{"compound": "Ag2TeSe2S", "space_group": "Cc", "method": "r²SCAN+rVV10", "mean electron effective mass [m_e]": 0.42}
{"compound": "Ca2AgGaTe4", "space_group": "I-42m, No. 121", "method": "DFT (LDA)", "mean electron effective mass [m_e]": 0.18}
{"compound": "K3Nd2HoO6", "space_group": "C2/m, No. 12", "method": "DFT-r2SCAN", "mean electron effective mass [m_e]": 0.72}
{"compound": "C11H17NO5", "space_group": "P21", "method": "r²SCAN+rVV10", "mean electron effective mass [m_e]": 22.00}